Computed values

Cu2HfS2Se in C2/m by HSE06 => computed band gap 1.5 eV
InGa35Se36 in P3m1 by HSE06+D3 => computed band gap 1.8 eV